Simulation summary

1. orthorhombic Sc4Bi3Te (space group Cmmm): RPBE RPBE adsorption energy of N 0.04 eV